Simulation summary

r2SCAN meta-GGA gives Ti2C (P-3m1) a density of 4.49 g/cm³, a cohesive energy of 6.36 eV/atom and a states at Fermi level of 0.58 per eV per atom.
GGA-PBEsol predicts that Ba2Sb2S5 (P21/c) (remark: without LO-TO splitting) has a highest zone-center phonon frequency of 351 cm⁻¹.
r²SCAN+rVV10 gives Ca2Pd2CoNiP4 (C222) a density of states within about 0.2 eV of the Fermi level of 0.456 states/eV per atom, a spin polarisation near the Fermi level of -20.40 % and a largest spin moment on one atom of 1.393 μB.
r2SCAN meta-GGA gives Pt₂Cu (Cmcm) a mean Bader charge (Pt) of -0.22 e and a mean Bader charge (Cu) of 0.44 e.
PET-OMAD-S (machine-learned potential) predicts that VNb₂ (I4/mmm) has a lowest optical phonon at the zone centre (negative if imaginary) of 155.3 cm⁻¹.
r2SCAN meta-GGA predicts that half-Heusler VCoSb has a volume of 16 Å³ per atom.
linear response in r²SCAN predicts that Mo₃CH₂ (Immm) has an electron-phonon coupling λ of 0.72.
r²SCAN+rVV10 gives P4/mmm CoPt(100) on C2/m Sc2Si2O7(110) a shortest distance across of 2.02 Å and an interface dipole of 0.471 eV.